DFT results

According to r2SCAN+rVV10 with HSE06 band edges, samarium incorporated on the arsenic sublattice in As2Se2S [C2/m] (site 4i at 0.29 0 0.87, in the growth that favours it most) (remark: further charges may be stable) has a formation energy ΔE_f with the Fermi level at the center of the bandgap of 0.66 eV. According to r2SCAN with HSE06 band edges, a Se_i center in BeHgSe2 [Pna2_1] (at the allowed chemical potentials that minimize its formation energy) has a formation energy ΔE_f with the Fermi level at the center of the bandgap of 1.99 eV. At the r2SCAN with HSE06 band edges level, F vacancy in BaAgSF [P4/nmm] (in the growth that favours it most) (remark: further charges may be stable) shows a formation energy ΔE_f with the Fermi level at the center of the bandgap of 1.19 eV. According to r2SCAN with HSE06 band edges, Hf on Na's site in NaHf2(AsO4)3 [R-3c] (in the growth that favours it most) has a formation energy ΔE_f with the Fermi level at the center of the bandgap of 4.13 eV. According to r2SCAN+rVV10 with HSE06 band edges, a S_Se center in Mo2SeS3 [P3m1] (at the allowed chemical potentials that minimize its formation energy) has a formation energy ΔE_f with the Fermi level at the center of the bandgap of -0.07 eV. According to r2SCAN with HSE06 band edges, a Dy_Sr center in ScCuSrS3 [Cmcm] (at the allowed chemical potentials that minimize its formation energy) has a formation energy ΔE_f with the Fermi level at the center of the bandgap of 0.54 eV. At the r2SCAN with HSE06 band edges level, a Se_As center in sinnerite (Cu6As4S9) (1a site, fractional coordinates 0.87, 0.29, 0.37, growth limit where the defect forms most readily) (remark: further charges may be stable) shows a formation energy ΔE_f with the Fermi level at the center of the bandgap of 1.18 eV. According to r2SCAN with HSE06 band edges, Mg on La's site in La2SnS5 [Pbam] (in the growth that favours it most) has a formation energy ΔE_f with the Fermi level at the center of the bandgap of 1.19 eV. At the r2SCAN with HSE06 band edges level, Cr on Mg's site in Mg2Mo3O8 [P63mc] (site 2b at 1/3 2/3 0.44, in the growth that favours it most) (remark: further charges may be stable) shows a formation energy ΔE_f with the Fermi level at the center of the bandgap of -0.42 eV. According to r2SCAN+rVV10 with HSE06 band edges, a Se_Bi center in tetradymite-type Bi2TeSe2 (at the allowed chemical potentials that minimize its formation energy) has a formation energy ΔE_f with the Fermi level at the center of the bandgap of 1.31 eV. At the r2SCAN+rVV10 with HSE06 band edges level, a S_i center in PdGeSeS2 [C2/m] (at the allowed chemical potentials that minimize its formation energy) (remark: further charges may be stable) shows a formation energy ΔE_f with the Fermi level at the center of the bandgap of 1.83 eV. At the r2SCAN with HSE06 band edges level, Cl on O's site in HfOS [P213] (in the growth that favours it most) shows a formation energy ΔE_f with the Fermi level at the center of the bandgap of 1.50 eV. At the r2SCAN with HSE06 band edges level, an As_Si center in 2H-SiC (at the allowed chemical potentials that minimize its formation energy) (remark: further charges may be stable) shows a formation energy ΔE_f with the Fermi level at the center of the bandgap of 1.81 eV. According to r2SCAN with HSE06 band edges, a P_S center in paracostibite CoSbS (at the allowed chemical potentials that minimize its formation energy) has a formation energy ΔE_f with the Fermi level at the center of the bandgap of 0.80 eV. At the r2SCAN+rVV10 with HSE06 band edges level, a C_P center in rocksalt LaP [Fm-3m] (at the allowed chemical potentials that minimize its formation energy) (remark: further charges may be stable) shows a formation energy ΔE_f with the Fermi level at the center of the bandgap of 1.78 eV. According to r2SCAN with HSE06 band edges, a V_S center in BeMgS2 [I-42d] (at the allowed chemical potentials that minimize its formation energy) has a formation energy ΔE_f with the Fermi level at the center of the bandgap of 1.94 eV.